First-principles data

| Compound | Symmetry | Case | Theory | Result |
|---|---|---|---|---|
| Pb3Se2Te(10-10) slab | No. 164 | film thickness 11.4 Å | HSE06 | theoretical band gap 1.32 eV |
| Na2PtS2 | Cmc21 | - | r²SCAN | phonon free energy F_ph(50 K) 34 meV per atom; phonon free energy F_ph(100 K) 30 meV per atom; phonon free energy F_ph(200 K) 12 meV per atom; phonon free energy F_ph(298 K) -16 meV per atom; phonon free energy F_ph(600 K) -146 meV per atom; phonon free energy F_ph(1000 K) -377 meV per atom |